Compound; Space group; Method; Result
monoclinic NpRb2SrTe4; P2/m; r2SCAN+rVV10; "conduction-band density-of-states effective mass 6.9 m0; N_c at room temperature 4.6e+20 cm^-3; energy difference from the first conduction band to the next with the same spin 0.00 eV; hole effective mass 1.1 m0; DOS effective mass m*_DOS (holes) 1.9 m0; hole effective density of states (Nv) at room temperature 6.5e+19 cm^-3"
2H-Ag; -; r2SCAN; "real permittivity ε′ at 633 nm -17; dielectric loss factor ε″ at 633 nm wavelength 3.0"
LiTlAgBr3; P21/m; r2SCAN+rVV10; "EFG V_zz (Li) 0.024 ×10²¹ V/m²; lithium electric field gradient (EFG) asymmetry parameter 0.84; size of the Li NMR quadrupolar coupling C_Q 0.023 MHz; highest Li NQR frequency 0.013 MHz; EFG V_zz (Tl) 5.30 ×10²¹ V/m²; thallium electric field gradient (EFG) asymmetry parameter 0.52"
monoclinic O5PaTa; C2/c; r2SCAN with spin–orbit coupling; "magnitude of the valence-band spin splitting 0.00 meV; valence-band spin-splitting coefficient α 0.00 eV Å; conduction-band spin splitting 0.00 meV; conduction-band spin-splitting coefficient α 0.00 eV Å"